Computed values

r²SCAN gives monoclinic Ni6PtV2 [C2/m, No. 12] a convex hull distance ΔE_hull of 33 meV atom⁻¹, an energy of cohesion of 5.01 eV per atom, a DOS(EF) of 0.83 per eV per atom, a band value of the electronic specific heat coefficient of 17.64 mJ/(mol K²), a density of 10.49 g/cm3 and a ΔEf with SOC of -0.236 eV per atom. r2SCAN+rVV10 predicts that orthorhombic La3Sb2Y [Ibam, No. 72] has a convex hull distance ΔE_hull of 30 meV atom⁻¹, an energy of cohesion of 4.81 eV per atom, a DOS(EF) of 0.58 per eV per atom, a band value of the electronic specific heat coefficient of 8.22 mJ/(mol K²), a density of 6.48 g/cm3 and a ΔEf with SOC of -1.039 eV per atom. r²SCAN predicts that monoclinic Ni2Si4Zr3 [C2/m, No. 12] has a convex hull distance ΔE_hull of 27 meV atom⁻¹, an energy of cohesion of 5.88 eV per atom, a DOS(EF) of 0.36 per eV per atom, a band value of the electronic specific heat coefficient of 7.65 mJ/(mol K²) and a density of 6.06 g/cm3. r²SCAN predicts that Pd12PtAu3 [P4/mmm] has a convex hull distance ΔE_hull of 4 meV atom⁻¹, an energy of cohesion of 4.12 eV per atom, a DOS(EF) of 1.10 per eV per atom, a band value of the electronic specific heat coefficient of 41.6 mJ/(mol K²), a density of 13.87 g/cm3 and a ΔEf with SOC of -0.053 eV per atom. r²SCAN gives Pt5AlSn [P4/mmm] a convex hull distance ΔE_hull of 44 meV atom⁻¹, an energy of cohesion of 5.61 eV per atom, a DOS(EF) of 0.43 per eV per atom, a band value of the electronic specific heat coefficient of 7.14 mJ/(mol K²), a density of 15.92 g/cm3 and a ΔEf with SOC of -0.540 eV per atom. r²SCAN gives monoclinic MoPt4Rh [C2/m, No. 12] a convex hull distance ΔE_hull of 43 meV atom⁻¹, an energy of cohesion of 5.85 eV per atom, a DOS(EF) of 1.20 per eV per atom, a band value of the electronic specific heat coefficient of 17.04 mJ/(mol K²), a density of 18.14 g/cm3 and a ΔEf with SOC of -0.213 eV per atom. r²SCAN predicts that cubic CoPdScSn [F-43m, No. 216] has a convex hull distance ΔE_hull of 53 meV atom⁻¹, an energy of cohesion of 4.64 eV per atom, a DOS(EF) of 0.39 per eV per atom, a band value of the electronic specific heat coefficient of 3.64 mJ/(mol K²), a density of 8.24 g/cm3 and a ΔEf with SOC of -0.604 eV per atom. r²SCAN gives cubic Lu2Nb2O7 [Fd-3m, No. 227] a convex hull distance ΔE_hull of 89 meV atom⁻¹, an energy of cohesion of 7.02 eV per atom, a DOS(EF) of 0.03 per eV per atom, a band value of the electronic specific heat coefficient of 0.9 mJ/(mol K²) and a density of 8.10 g/cm3. r²SCAN gives cubic O6TaW [Fm-3m, No. 225] a convex hull distance ΔE_hull of 160 meV atom⁻¹, an energy of cohesion of 6.47 eV per atom, a DOS(EF) of 0.32 per eV per atom, a band value of the electronic specific heat coefficient of 6.08 mJ/(mol K²), a density of 6.65 g/cm3 and a ΔEf with SOC of -2.344 eV per atom. r²SCAN predicts that orthorhombic Au4CaIn [Cmmm, No. 65] has a convex hull distance ΔE_hull of 68 meV atom⁻¹, an energy of cohesion of 3.48 eV per atom, a DOS(EF) of 0.31 per eV per atom, a band value of the electronic specific heat coefficient of 4.44 mJ/(mol K²), a density of 13.12 g/cm3 and a ΔEf with SOC of -0.444 eV per atom. r²SCAN predicts that hexagonal GaN2ZnZr4 [P-6m2, No. 187] has a convex hull distance ΔE_hull of 96 meV atom⁻¹, an energy of cohesion of 5.75 eV per atom, a DOS(EF) of 0.35 per eV per atom, a band value of the electronic specific heat coefficient of 6.48 mJ/(mol K²) and a density of 6.77 g/cm3. r²SCAN predicts that tetragonal In3Y4Zn [P4/mmm, No. 123] has a convex hull distance ΔE_hull of 27 meV atom⁻¹, an energy of cohesion of 3.71 eV per atom, a DOS(EF) of 0.49 per eV per atom, a band value of the electronic specific heat coefficient of 9.20 mJ/(mol K²) and a density of 6.25 g/cm3.